DFT results

We ran r2SCAN, harmonic on cubic Li<sub>2</sub>NiH<sub>6</sub> (Fm-3m, #225) and found that its upper-to-lower edge frequency ratio of the lowest phonon band gap (r2SCAN, 1 if no gap) is 1.06, its phonon zero-point energy computed with the r2SCAN functional is 153.3 meV atom⁻¹, its entropy of lattice vibrations at 298 K at the r2SCAN level is 106.2 J/(mol K) and its C<sub>V</sub>(298 K) from r2SCAN harmonic phonons is 111.6 J/(mol K).